Crystal & Symmetry & Functional & Volume of the unit cell [Å³] & Number of atoms in the cell \\
\hline
Ti2TaRe & I4/mmm & BEEF-vdW & 263.0 & 16 \\